When CCl3F (No. 62) (pressurized to 6 GPa) is calculated with r2SCAN+D3(BJ), the V/N is 17.2 Å³ per atom.